{"formula": "CoSb2O6 (cobalt(II) antimonate)", "sg": "P-31m, No. 162", "case": "at 600 K", "xc": "r2SCAN+U", "lattice thermal conductivity [W/(m K)]": 5.6, "isotopically pure lattice thermal conductivity [W/(m K)]": 5.6, "lattice thermal conductivity in 100 nm grains [W/(m K)]": 4.2, "lattice thermal diffusivity [mm²/s]": 1.7, "isochoric heat capacity [MJ/(m³ K)]": 3.26, "heat capacity weighted anharmonic linewidth percent of frequency": 2.4}
{"formula": "magnesium cadmium oxide MgCdO2", "sg": "R-3m, No. 166", "case": "at 600 K", "xc": "r2SCAN", "lattice thermal conductivity (a) [W/(m K)]": 4.3, "lattice thermal conductivity (b) [W/(m K)]": 4.3, "lattice thermal conductivity (c) [W/(m K)]": 3.7}
{"formula": "Zr2FePtBi2", "sg": "I-42d", "case": "at 300 K", "xc": "r2SCAN", "lattice thermal conductivity (a) [W/(m K)]": 7.0, "lattice thermal conductivity (b) [W/(m K)]": 7.0, "lattice thermal conductivity (c) [W/(m K)]": 6.4}
{"formula": "silver bismuth oxide AgBi2O4", "sg": "P4/ncc, No. 130", "case": "at 300 K", "xc": "r2SCAN", "lattice thermal conductivity [W/(m K)]": 4.0, "isotopically pure lattice thermal conductivity [W/(m K)]": 4.0, "lattice thermal conductivity in 100 nm grains [W/(m K)]": 2.8, "lattice thermal diffusivity [mm²/s]": 1.9, "isochoric heat capacity [MJ/(m³ K)]": 2.09, "heat capacity weighted anharmonic linewidth percent of frequency": 2.8}
{"formula": "InSiSe3", "sg": "P-31m, No. 162", "case": "at 300 K", "xc": "r2SCAN+rVV10", "lattice thermal conductivity (a) [W/(m K)]": 4.2, "lattice thermal conductivity (b) [W/(m K)]": 4.2, "lattice thermal conductivity (c) [W/(m K)]": 1.6}
{"formula": "strontium magnesium nitride SrMg2N2", "sg": "P-3m1, No. 164", "case": "at 600 K", "xc": "r2SCAN", "lattice thermal conductivity (a) [W/(m K)]": 5.7, "lattice thermal conductivity (b) [W/(m K)]": 5.7, "lattice thermal conductivity (c) [W/(m K)]": 3.7}
{"formula": "cadmium zinc oxide CdZn3O4", "sg": "P3m1, No. 156", "case": "at 300 K", "xc": "r2SCAN", "lattice thermal conductivity [W/(m K)]": 13, "isotopically pure lattice thermal conductivity [W/(m K)]": 14, "lattice thermal conductivity in 100 nm grains [W/(m K)]": 8.6, "lattice thermal diffusivity [mm²/s]": 4.8, "isochoric heat capacity [MJ/(m³ K)]": 2.64, "heat capacity weighted anharmonic linewidth percent of frequency": 1.3}
{"formula": "potassium vanadium bromide K3VBr6", "sg": "R-3c, No. 167", "case": "at 300 K", "xc": "r2SCAN+U+rVV10", "lattice thermal conductivity (a) [W/(m K)]": 0.58, "lattice thermal conductivity (b) [W/(m K)]": 0.58, "lattice thermal conductivity (c) [W/(m K)]": 0.45}